DFT results

Formula, Symmetry, Functional, Computed band gap E_g [eV]
tetragonal Fe4O5, I4/m, r²SCAN+U, 1.13